{"compound": "BaGe", "space_group": "Cmcm", "method": "PBEsol", "electron–phonon coupling constant times mean square phonon energy [meV²]": 33, "logarithmically averaged phonon energy ħω_log [meV]": 9.6}
{"compound": "HfMo₂", "space_group": "Fd3̄m", "method": "PBEsol", "electron–phonon coupling constant times mean square phonon energy [meV²]": 123, "logarithmically averaged phonon energy ħω_log [meV]": 18.4}